DFT results

| Crystal | Space group | Method | Volume per atom [Å³/atom] |
|---|---|---|---|
| Fe4Ti3Si | Im-3m | r²SCAN | 12.0 |